Within r²SCAN+rVV10, tetragonal ZrOTe [P4/nmm] is found to have a magnetic moment of 0.00 μ_B/atom. orthorhombic CuTiSbS₄ [Pmn2₁] was studied in r²SCAN+rVV10, where its crystal density equals 4.29 g cm⁻³, its formation energy ΔE_cp relative to the most competing phases equals 24 meV per atom and its cohesive energy E_c equals 4.27 eV atom⁻¹. rhombohedral SrCaMg₂Ag₄ [R3̄m] was studied in r2SCAN, where its mean Bader atomic volume of strontium equals 22.1 Å³, its mean Bader atomic volume of calcium equals 15.6 Å³, its mean Bader atomic volume of magnesium equals 9.4 Å³ and its mean Bader atomic volume of silver equals 35.3 Å³. monoclinic Li₂CdSiSeSTe₂ [Cm] was studied in r²SCAN+D3(BJ) (remark: doubtful), where its conduction-band effective mass equals 0.28 m0. Within r2SCAN, cubic Pu₂C₃ [I4̄3d] is found to have a 450 nm reflectance of 39 %, a 550 nm reflectance of 43 %, a 633 nm reflectance of 48 % and a 650 nm reflectance of 48 %. Bi_Ca in rhombohedral CaBi₂HfO₆ [R3] (in the growth that favours it most) was studied in r²SCAN with HSE06 band edges (remark: further charges may be stable), where its energy of defect formation with the Fermi level at the gap centre equals 0.17 eV. Within r2SCAN, Sc2RhSn [P4/mmm] is found to have a real permittivity ε′ at 633 nm of -0.41 and an imaginary part of the dielectric function at 633 nm of 22. Within r2SCAN, tetragonal NbPt₉Sn₂ [P4/mmm] is found to have a B_0 of 230 GPa. Within r2SCAN, tetragonal Sc₂ZnIn [P4/mmm] (+6.75% shear strain between [100] and [001]) is found to have a mean distance to the closest neighbouring atom of 2.869 Å, a smallest first-neighbour distance of zinc of 2.824 Å and a maximum first-shell bond length around zinc of 2.964 Å. tetragonal Ba₂Pt₄CuGe₃ [P4̄m2] was studied in r2SCAN, where its maximum ρλ over the transport axes equals 30.8 ×10⁻¹⁶ Ω m². Within r2SCAN, Au2Al [Cmc21] is found to have a volume per atom of 16.8 Å^3/atom. trigonal Mg₄SnSiO₈ [P3m1] (-2% uniaxial strain along [1-100]) was studied in HSE06, where its computed band gap E_g equals 4.81 eV. monoclinic La₆FeRh₂ [P2₁/c] was studied in r2SCAN, where its nearest-neighbour La–Fe distance equals 2.60 Å and its nearest-neighbour La–Rh distance equals 2.82 Å. orthorhombic InSnF₃ [Cmcm] was studied in r²SCAN+rVV10, where its in-plane electron mass equals 0.44 m0, its electron DOS mass m_de equals 1.1 m0, its CB effective density of states at 300 K equals 2.8e+19 cm^-3, its energy offset of the second conduction band from the first equals 1.83 eV, its hole effective mass equals 1.8 m0 and its hole mass m_h along the layers equals 2.0 m0. monoclinic KNp(AsO₄)₂ [C2/m] was studied in r2SCAN, where its nearest-neighbour As–O distance equals 1.62 Å, its nearest-neighbour Np–O distance equals 2.10 Å and its nearest-neighbour K–O distance equals 2.81 Å. Na3AgZr2Se6 [C2/m] was studied in r2SCAN, where its silver 4d occupation number per atom equals 9.9, its occupied Ag 4d band centre relative to the VBM equals -3.01 eV, its zirconium 4d occupation number per atom equals 2.6, its selenium 4p occupation number per atom equals 4.9 and its occupied Se 4p band centre relative to the VBM equals -2.43 eV. tetragonal Sc₂Au₂CdCu [I4/mmm] was studied in PET-MAD-S 1.6 (machine-learned potential), where its ΔH_f equals -0.54 eV atom⁻¹. Within r2SCAN, orthorhombic TiNbSn [Cmcm] is found to have a titanium 3d occupation number per atom of 2.9, a DOS-weighted average of E − E_F over occupied Ti 3d states of -1.54 eV, a niobium 4d occupation number per atom of 4.4, a DOS-weighted average of E − E_F over occupied Nb 4d states of -1.89 eV, a tin 5s occupation number per atom of 1.3 and a DOS-weighted average of E − E_F over occupied Sn 5s states of -8.25 eV. Within r²SCAN with HSE06 band edges, Hᵢ in orthorhombic SrY₂O₄ [Pnma] (in the growth that favours it most) is found to have a formation energy (charge +1, Fermi level at VBM) of -1.81 eV and a formation energy (charge -1, Fermi level at VBM) of 5.18 eV. Within r2SCAN, tetragonal CsMn₂P₂ [I4/mmm] is found to have an imaginary dielectric function ε_2 (interband only) at 0.5 eV of 10, an imaginary dielectric function ε_2 (interband only) at 0.75 eV of 4.2, an imaginary dielectric function ε_2 (interband only) at 1 eV of 2.4, an imaginary dielectric function ε_2 (interband only) at 1.25 eV of 2.6, an imaginary dielectric function ε_2 (interband only) at 1.5 eV of 5.2 and an imaginary dielectric function ε_2 (interband only) at 2 eV of 11. tetragonal Mg₂AgIn [P4/mmm] was studied in r2SCAN, where its electronic DOS at the Fermi energy equals 0.31 per eV per atom. Within r²SCAN+U+rVV10, trigonal Cs₂LiCrI₆ [P3̄m1] is found to have an electron DOS mass m_de of 5.0 m0, a CB effective density of states at 300 K of 2.8e+20 cm^-3, a separation between the lowest conduction band and the next one of the same spin of 0.13 eV, a hole effective mass of 1.0 m0, a density of states effective mass of holes of 0.98 m0 and a N_v at 300 K of 2.4e+19 cm^-3. triclinic VFeIrNi [P1̄] was studied in PBEsol+DMFT, where its largest lasting magnetic moment of any d shell in the paramagnetic regime equals 1.226 μB, its largest instantaneous d-electron local moment equals 2.124 μB and its quasiparticle mass enhancement 1/Z equals 2.238. Within r²SCAN+rVV10, Sr2N [R-3m] is found to have an average phonon frequency of the Sr atoms of 122 1/cm and an average phonon frequency of the N atoms of 312 1/cm. Within r2SCAN, tetragonal Ba₂SrAg₃O₆ [P4/mmm] is found to have a computed band gap E_g of 0.00 eV. Within HSE06, Nᵢ in triclinic Al₁₁O₁₅N [P1] (remark: further charges may be stable) is found to have an acceptor ionization energy (0/1-) of 3.36 eV and a (0/1-) charge transition level below the CBM of 2.59 eV. Within PBEsol, orthorhombic Cu₂BiScSe₄ [Amm2] is found to have a cell parameter a of 4.101 Å, a lattice parameter b of 8.989 Å, a c lattice constant of 10.54 Å, a crystal density of 5.958 g cm⁻³ and a mean distance to the closest neighbouring atom of 2.482 Å. Within r²SCAN+rVV10 shifted to the HSE06 gap, orthorhombic Ba₃PdAs₂ [Pnma] is found to have a refractive index extrapolated to infinite wavelength of 3.29, an electronic part of the relative permittivity (ε_el) of 10.8, a refractive index at 589 nm of 3.91, a long-wavelength birefringence of 0.196, a birefringence (λ = 589 nm) of 0.128 and an absorption threshold for vertical transitions at α = 1 μm⁻¹ of 0.91 eV. tetragonal InAlP₂ [P4̄m2] was studied in r2SCAN, where its valence-band hole effective mass within the ab plane equals 0.44 m0 and its effective mass of holes in the c direction equals 0.56 m0. Within PBEsol, tetragonal MoVFeAl [P4mm] (on the lattice of MoMnFeAl) is found to have a DOS within ~0.2 eV of E_F of 0.984 states/eV per atom, a mean carrier speed at the Fermi energy of 1.784 10⁵ m/s, a degree of spin polarisation around E_F of -32.84 % and a largest atomic spin magnetic moment of 0.969 μB. Within r2SCAN, hexagonal YPd₆Ga₄ [P6̄m2] is found to have a volume per atom of 16.2 Å^3/atom. monoclinic Sr₂Al₂GeO₇ [P2₁] was studied in r2SCAN (remark: signs depend on the cell's orientation), where its r43 (ionic) equals 0.40 pm/V, its r12 (ionic) equals -0.23 pm/V, its r41 (ionic) equals -0.18 pm/V, its r22 (ionic) equals -0.11 pm/V, its r52 (ionic) equals -0.01 pm/V and its r63 (ionic) equals 0.02 pm/V.